First-principles data

DFT-r2SCAN run on CaNi12B6 in #166 finished: ΔE_hull = 0.0 meV per atom, cohesive energy (E_coh) = 5.36 eV atom⁻¹, Fermi-level density of states = 0.45 per eV per atom, unrenormalized Sommerfeld coefficient γ0 = 20.3 mJ/(mol K²), theoretical density = 7.12 g/cm³
DFT-r2SCAN run on Mn2IrSi in #119 finished: ΔE_hull = 100 meV per atom, cohesive energy (E_coh) = 5.03 eV atom⁻¹, Fermi-level density of states = 0.46 per eV per atom, unrenormalized Sommerfeld coefficient γ0 = 4.36 mJ/(mol K²), theoretical density = 10.38 g/cm³, DFT+SOC formation energy = -0.463 eV atom⁻¹
r2SCAN+rVV10 run on Zr2TeSe2 in #71 finished: ΔE_hull = 99 meV per atom, cohesive energy (E_coh) = 5.31 eV atom⁻¹, Fermi-level density of states = 0.50 per eV per atom, unrenormalized Sommerfeld coefficient γ0 = 5.90 mJ/(mol K²), theoretical density = 6.26 g/cm³, DFT+SOC formation energy = -1.335 eV atom⁻¹
DFT-r2SCAN run on YPdAs in #62 finished: CV at 50 K = 27.3 J/(mol K), CV at 100 K = 53.7 J/(mol K), CV at 200 K = 68.4 J/(mol K), CV at 298 K = 71.7 J/(mol K), CV at 600 K = 74.1 J/(mol K), CV at 1000 K = 74.4 J/(mol K)
DFT-r2SCAN run on Hf4AlAs in #97 finished: ΔE_hull = 0.0 meV per atom, cohesive energy (E_coh) = 6.00 eV atom⁻¹, Fermi-level density of states = 0.33 per eV per atom, unrenormalized Sommerfeld coefficient γ0 = 4.68 mJ/(mol K²), theoretical density = 11.64 g/cm³, DFT+SOC formation energy = -0.681 eV atom⁻¹
DFT-r2SCAN run on GdIrSi in Pnma finished: ΔE_hull = 10 meV per atom, cohesive energy (E_coh) = 6.33 eV atom⁻¹, Fermi-level density of states = 0.33 per eV per atom, unrenormalized Sommerfeld coefficient γ0 = 2.34 mJ/(mol K²), theoretical density = 11.51 g/cm³, DFT+SOC formation energy = -1.055 eV atom⁻¹
DFT-r2SCAN run on calcium diselenite (CaSe2O5) in #60 finished: phonon entropy Sph(50 K) = 23.2 J/(mol K), phonon entropy Sph(100 K) = 64.0 J/(mol K), phonon entropy Sph(200 K) = 135.2 J/(mol K), phonon entropy Sph(298 K) = 192.0 J/(mol K), phonon entropy Sph(600 K) = 311.2 J/(mol K), phonon entropy Sph(1000 K) = 408.0 J/(mol K)
r2SCAN+rVV10, harmonic run on Ca5Cu2Ga2As4S2 in #166 finished: upper edge divided by lower edge of the lowest-frequency gap in the r2SCAN phonon spectrum (set to 1 without a gap) = 1, DFT-r2SCAN zero point energy = 32.1 meV per atom, DFT (r2SCAN) vibrational entropy at T = 298 K = 483 J/(mol K)